First-principles data

Formula; Symmetry; Method; Wulff-averaged surface energy [J m-2]; Fraction of the Wulff shape covered by the predominant {hkl} family [%]; Wulff shape flatness; Crystal elongation from the Wulff construction; Sphericity of the Wulff shape; Formation energy of a 5 nm nanoparticle [eV atom⁻¹]
Cs1 Nb4 Sb4 Si4; #65; r2SCAN+rVV10; 0.65; 53; 3; 1.02; 0.76; -0.252